Q: What does r2SCAN give for an In–Fe defect pair (In_Ga–Fe_Ga) in beta-gallium oxide in C2/m?
A: The Eb for (Fe_Ga–In_Ga)^{•} from Fe_Ga^{•} + In_Ga^{×} (energy cost of separating the pair) is 0.00 eV, the Eb for (Fe_Ga–In_Ga)^{×} from Fe_Ga^{×} + In_Ga^{×} (energy cost of separating the pair) is 0.00 eV and the Eb for (Fe_Ga–In_Ga)′ from Fe_Ga′ + In_Ga^{×} (energy cost of separating the pair) is 0.02 eV.

Q: What does HSE06 give for a H–F defect pair (H_i–F_O) in baddeleyite (zirconia)?
A: The Eb for (F_O–H_i)^{••} from F_O^{•} + H_i^{•} (energy cost of separating the pair) is -0.11 eV and the Eb for (F_O–H_i)^{×} from F_O^{•} + H_i′ (energy cost of separating the pair) is 0.35 eV.